r²SCAN+U gives BaCrSi4O10 [P4/ncc] a Si–O nearest-neighbor distance of 1.59 angstrom, a Cr–O nearest-neighbor distance of 1.99 angstrom and a Ba–O nearest-neighbor distance of 2.73 angstrom.
LDA gives Ga<sub>2</sub>N<sub>4</sub>SnZn [Pm] a m<sub>e</sub>* of 0.11 m_0.
r²SCAN, from the Fermi surface gives NPbZn<sub>2</sub> [P6<sub>3</sub>/mmc] an average plasma frequency ω<sub>p</sub> of 5.68 eV.
HISS gives Ba<sub>2</sub>IrNZn [P4/mmm] (remark: without LO-TO splitting) a highest phonon wavenumber at q = 0 (without LO–TO splitting) of 813 cm⁻¹.
r²SCAN shifted to the HSE06 gap gives HfRhBi [F-43m] a refractive index in the long-wavelength limit of 4.17, an ε<sub>∞</sub> of 17.4, a n(589 nm) of 4.69, a photon energy at which the direct absorption coefficient reaches 1 μm⁻¹ of 0.79 eV, a theoretical absorption edge offset above E<sub>g</sub> of 0.04 eV and a photon energy at which the direct absorption coefficient reaches 10 μm⁻¹ of 1.78 eV.
r2SCAN gives Co<sub>2</sub>Ti<sub>13</sub> [P-1] a Ti–Co nearest-neighbor distance of 2.30 angstrom and a smallest titanium–titanium separation d<sub>min</sub> of 2.62 angstrom.
r²SCAN+rVV10 predicts that B<sub>2</sub>F<sub>8</sub>Zn [C2/c] has an energy above the ground-state hull of 40 meV per atom, a cohesive energy of 4.85 eV per atom and a ρ of 3.16 g/cm^3.
r²SCANh gives cubic Hf<sub>3</sub>N<sub>4</sub> [I-43d] an elastic modulus C<sub>33</sub> of 413 GPa, an elastic modulus C<sub>44</sub> of 108 GPa and an elastic modulus C<sub>66</sub> of 108 GPa.
r²SCAN+SOC predicts that La<sub>6</sub>SSb<sub>3</sub>Se<sub>2</sub> [C2/m] has a D(E) averaged from about 0.4 eV below to about 0.4 eV above E<sub>F</sub> of 0.452 states/eV per atom.
PET-OMat-S (machine-learned potential) predicts that CaLa2AuAl3Ge2 [Amm2] has a Voigt–Reuss–Hill shear modulus of 36.84 GPa, an E<sub>VRH</sub> of 93.19 GPa, a VRH Poisson's ratio of 0.265, a longitudinal sound velocity v<sub>l</sub> (polycrystalline) of 4.368 km/s, a polycrystalline transverse sound velocity of 2.470 km/s and a θ<sub>D</sub>^el of 289.1 K.
r2SCAN gives Co<sub>5</sub>Fe<sub>2</sub>Ti [I4/mmm] a 450 nm reflectance of 60 %, a 550 nm reflectance of 56 %, a 633 nm reflectance of 53 % and a 650 nm reflectance of 53 %.
PBEsol predicts that wolframite-type MgO<sub>4</sub>W [P2/c] (+1% (001) biaxial strain) has an E<sub>strained</sub> − E<sub>unstrained</sub> of 1.474 meV per atom and a direction-averaged in-plane stress σ<sub>ip</sub> (positive for tension) of 2.442 GPa.
r2SCAN predicts that Na4TlIn3O8 [R-3m] has an energy above the ground-state hull of 5 meV per atom, a cohesive energy of 3.98 eV per atom, a ρ of 6.31 g/cm^3 and a SOC-corrected formation energy of -1.701 eV per atom.
r²SCAN+rVV10 gives a-GeSbTe (atomic ratio Ge:Sb:Te = 14:24:62) (remark: a learned potential made the glass) a harmonic heat capacity at 100 K of 0.175 J/(g K), a harmonic heat capacity at 150 K of 0.192 J/(g K), a harmonic heat capacity at 200 K of 0.200 J/(g K), a harmonic heat capacity at 250 K of 0.203 J/(g K), a harmonic heat capacity at room temperature of 0.205 J/(g K) and a harmonic heat capacity at 400 K of 0.208 J/(g K).
SevenNet-l3i5+D3(BJ) (machine-learned potential) predicts that rhombohedral Bi<sub>2</sub>Te<sub>3</sub> (uniaxial [11-20] strain of -1.5%) has a lowest optical phonon frequency at Γ (imaginary shown as negative) of 38.09 cm⁻¹.
TM predicts that indium substituting for gold (site 2 of 3) in Au<sub>12</sub>Ba [C2/m] (1 out of 24) (remark: doubtful: it includes the strain energy of another functional's geometry) has a ΔE<sub>sub</sub> of -0.51 eV.
r2SCAN predicts that Ca<sub>6</sub>CuGa<sub>5</sub> [Cmmm] has a perceptual lightness L* of 82, a CIELAB a* of 3, a CIE b* of 6 and a C*<sub>ab</sub> of 6.
r²SCAN with HSE06 band edges gives an oxygen self-interstitial in O<sub>6</sub>ScY<sub>3</sub> [Ia-3] a (2−/0) level relative to the valence band maximum of 1.86 eV and a (2−/0) level's depth below the conduction band minimum of 3.51 eV.
r2SCAN gives Ce<sub>2</sub>Li<sub>6</sub>N<sub>6</sub>U [P-31m] a Ce 5d PDOS at E<sub>F</sub> (states/eV/Ce atom) of 0.045, a Ce 4f PDOS at E<sub>F</sub> (states/eV/Ce atom) of 3.44, a U 6d PDOS at E<sub>F</sub> (states/eV/U atom) of 0.020, a U 5f PDOS at E<sub>F</sub> (states/eV/U atom) of 0.11 and a N 2p PDOS at E<sub>F</sub> (states/eV/N atom) of 0.015.
r²SCAN + SOC predicts that ordered SnSe<sub>0.2</sub>S<sub>0.8</sub> [C2/m] (remark: The undoped crystal's own electrons and holes change the coefficient by 10 μV/K or more up to 10¹⁹ per cm³ at 300 K, up to 10²⁰ at 600 K and up to 10²⁰ at 900 K, and the second set's often at heavier doping and lower temperature too. Those values, of which some even have their sign reversed, hang on the gap, and on giving electrons and holes the same relaxation time. r2SCAN usually makes a gap too narrow. HSE06 gives these bands a gap of 0.13 eV) has a σ/τ at zero doping and T = 300 K of 0.67 ×10¹⁸ per Ω m s, a σ/τ at zero doping and T = 600 K of 5.8 ×10¹⁸ per Ω m s and a σ/τ at zero doping and T = 900 K of 14 ×10¹⁸ per Ω m s.
r²SCAN+rVV10 gives In2AlAs3 [Cmc21] a formation enthalpy of -0.44 eV per atom.
r²SCAN+rVV10 predicts that C32H28Ag2F2N2O4 [P-1] has a formation enthalpy of -0.17 eV per atom.
LDA predicts that In2Ga2N3Sb [Pm] has a mean atomic volume of 16.6 Å³/atom.
PBEsol predicts that vanadium substituting for strontium in O<sub>4</sub>SnSr<sub>2</sub> [Cmce] (dopant: V, 25%) has a M<sub>tot</sub> per cell of 1 μB and a highest spin moment of any atom of 0.696 μB.